1. Sn₃Ti₃CoSeS [P6̄, No. 174]: MACE-MPA-0 (machine-learned potential) frequency of the lowest Γ-point optical mode (negative values denote imaginary frequencies) -54.54 cm-1